HSE03 predicts that Ru₂Cu₃Al₅ (C2/m, monoclinic) has a volume of the unit cell (20 atoms) of 281.5 Å³.